Calculated properties

crystal; symmetry; system; functional; width of the acceptor-related luminescence band at room temperature [eV]; HR factor of the defect
BaCN2; #140; B replacing C; the study of a defect (r2SCAN, along one configuration coordinate); 0.49; 13.2
RaPbS2; P21/c; Tl on Pb's site; the study of a defect (r2SCAN, along one configuration coordinate); 0.47; 33.2